Calculated properties

Crystal & Symmetry & Theory & Remark & Magnetic moment [μB/formula unit] \\
\hline
cubic WFe2Al & Fm-3m, no. 225 & r²SCAN & not the ground state & 0.93 \\
monoclinic La2Zn3P4 & P2_1/m, no. 11 & r2SCAN+rVV10 & - & 0.00 \\
hexagonal Rb2UF6 & P-62m, no. 189 & LDA+U & another spin order may be lower & 2.00 \\
trigonal CsCdCrCl6 & P312, no. 149 & r2SCAN+U+rVV10 & - & 0.00 \\
Fe5Ir & Cmmm & v2-sregTM & - & 13.90 \\
orthorhombic LaYCo10 & Pmmm, no. 47 & GGA-PBE & - & 14.14 \\
monoclinic CrVS3 & P2_1/m, no. 11 & r²SCAN & - & 0.00 \\
hexagonal Li6CoSb2 & P-62m, no. 189 & LDA & another spin order may be lower & 0.96 \\
rhombohedral Cu2CdMnCl6 & R3, no. 146 & GGA-PBEsol & another spin order may be lower & 5.0 \\
trigonal V3S2Se4 & P3m1, no. 156 & rev-vdW-DF2 & another spin order may be lower & 2.38 \\
orthorhombic Ag2InAlO4 & Pnnm, no. 58 & r²SCAN & - & 0.00 \\
MnCoPtNi & P-1 & LDA & another spin order may be lower & 5.06 \\
MgCr2O5 & Cmcm & r²SCAN & another spin order may be lower & 4.0 \\
monoclinic FeF2 & C2/m, no. 12 & HSE06 & not the ground state & 4.00 \\
rhombohedral MoMn & R-3m, no. 166 & GGA-PBEsol & not the ground state; doubtful & 0.58 \\
rhombohedral Pd12Cu6Te & R-3, no. 148 & r²SCAN & - & 0.00 \\